orthorhombic ScZr₂Si₆ (Cmcm) by r2SCAN → theoretical band gap 0.0 eV
RbCd(NO2)3 (R3) by HSE06 → theoretical band gap 4.2 eV
orthorhombic NaVN₂ (Cmce) by HSE06 → theoretical band gap 1.8 eV
tetragonal Cs₄UO₅ (I4) by HSE06 → theoretical band gap 3.9 eV
hexagonal SrZnOS (P6₃mc) by HSE06 → theoretical band gap 3.8 eV
trigonal PbAs₂O₆ (P3̄1m), same cell size and shape as PbSb₂O₆ by HSE03 → theoretical band gap 1.6 eV
rhombohedral Cs₂Pd₅Se₆ (R3̄m) by r2SCAN → theoretical band gap 0.0 eV
BiNbTe4 (P-6m2), on the lattice of BiVTe4 by PBE+D3(BJ) → theoretical band gap 0.0 eV